DFT results

At the r2SCAN+rVV10 level, Td-WTe2(001)/ilmenite-type CaSnO3(01-12) (remark: this method failed a lab check: work of separation) shows a work of interfacial separation of 0.410 J m⁻². At the r2SCAN+rVV10 level, P4/mmm NbRu(111) on P4/nmm TmOI(001) (remark: this method failed a lab check: work of separation) shows a work of interfacial separation of 0.72 J m⁻². At the r2SCAN+rVV10 level, cubic Ca(111)/cubic LaH2(111) shows a work of interfacial separation of 1.20 J m⁻², a minimum distance across the interface d_min of 2.32 Å and a Φ(Ca) − Φ(LaH2) of 0.471 eV. At the r2SCAN+rVV10 level, the interface between TiN(001) and Ta2C(01−12) shows a work of separation (WoS) of 2.27 J m⁻², an interfacial work of adhesion (bounded above by 2γ of the metal) of 2.27 J m⁻², a contact angle (CA) of 74 ° and an equilibrium interfacial distance d0 of 2.15 Å. At the r2SCAN+rVV10 level, the interface between Ir(111) and Na2O(110) (remark: this method failed a lab check: a work of adhesion's change between two substrates) shows a work of separation (WoS) of 1.22 J m⁻², an interfacial work of adhesion (bounded above by 2γ of the metal) of 1.22 J m⁻² and a contact angle (CA) of 126 °. According to r2SCAN+rVV10, cubic ZrRh3(100)/tetragonal FePd(001) has a work of interfacial separation of 5.76 J m⁻², a minimum distance across the interface d_min of 2.57 Å and a Φ(ZrRh3) − Φ(FePd) of 0.409 eV. At the r2SCAN+rVV10 level, cubic HfC(100)/WC-type MoP(10-10) shows a work of interfacial separation of 2.93 J m⁻², a minimum distance across the interface d_min of 1.84 Å and a Φ(HfC) − Φ(MoP) of -1.33 eV. According to r2SCAN+rVV10, cubic SnTe(111)/hexagonal MoSe2(0001) has a work of interfacial separation of 0.292 J m⁻², a minimum distance across the interface d_min of 3.19 Å and an interfacial dipole shift of -0.284 eV. At the r2SCAN+rVV10 level, the interface between Cr(110) and MgO(110) (remark: this method failed a lab check: a work of adhesion's change between two substrates) shows a work of separation (WoS) of 2.46 J m⁻², an interfacial work of adhesion (bounded above by 2γ of the metal) of 2.46 J m⁻² and a contact angle (CA) of 102 °. At the r2SCAN+rVV10 level, Ir(111) on KMgF3(110) (cubic perovskite structure) (remark: this method failed a lab check: a work of adhesion's change between two substrates) shows a work of separation (WoS) of 0.52 J m⁻², an interfacial work of adhesion (bounded above by 2γ of the metal) of 0.52 J m⁻² and a contact angle (CA) of 145 °. According to r2SCAN+rVV10, cubic BaO(100)/cubic CdTe(110) has a work of interfacial separation of 0.466 J m⁻², a minimum distance across the interface d_min of 2.18 Å and an interfacial dipole shift of -2.07 eV. According to r2SCAN+rVV10, hexagonal K3Bi(0001)/rhombohedral Al2O3(01-12) has a work of interfacial separation of 0.416 J m⁻², a minimum distance across the interface d_min of 2.61 Å and an interfacial dipole shift of -1.52 eV. At the r2SCAN+rVV10 level, cubic Yb(110)/β′-NbRu(101) shows a work of interfacial separation of 2.57 J m⁻², a minimum distance across the interface d_min of 2.75 Å and a Φ(Yb) − Φ(NbRu) of -1.65 eV. According to r2SCAN+rVV10, cubic SrO(100)/cubic HfO2(110), lattice match 3 has a work of interfacial separation of 1.95 J m⁻², a minimum distance across the interface d_min of 2.10 Å and an interfacial dipole shift of -2.25 eV. At the r2SCAN+rVV10 level, sulvanite-type Cu3VSe4(110)/orthorhombic LaFeO3(100) shows a work of interfacial separation of 0.890 J m⁻², a minimum distance across the interface d_min of 1.91 Å and an interfacial dipole shift of -0.206 eV. According to r2SCAN+rVV10, Fd-3m Si(100) on Pm-3m SrTiO3(100) has a work of interfacial separation of 2.19 J m⁻², a minimum distance across the interface d_min of 1.77 Å and an interfacial dipole shift of 1.00 eV.